Calculated properties

| Formula | Symmetry | Theory | Result |
|---|---|---|---|
| CoPt5 | P-62m | DFT (r2SCAN) | conventional cell volume (Z = 1) 89.13 Å³; volume per atom 14.86 Å³ |
| SrAgZn2Ga | Imm2 | DFT-PBEsol | conventional cell volume (10 atoms) 204.4 Å³ |
| PdSn2 | I41/acd | r2SCAN+D3 | conventional cell volume (Z = 16) 1030 Å³ |
| LaNi2Al3 | Cmcm | DFT (r2SCAN) | conventional cell volume (24 atoms) 404.2 Å³ |
| post-perovskite CaPtO3 | - | MS2 | conventional cell volume 228.2 Å³; number of formula units Z 4; volume per atom 11.41 Å³ |
| Fr2KLuCl6 | Fm-3m | r2SCAN+rVV10 | conventional cell volume 1334 Å³; number of atoms in the cell 40 |
| Zr2TiS4Se2 | Cm | r2SCAN+D3(BJ) | conventional cell volume 404.5 Å³; number of formula units Z 2; volume per atom 22.47 Å³ |
| SrAl2Te4 | P4/nbm | DFT (LDA) | conventional cell volume 430.2 Å³; number of formula units Z 2 |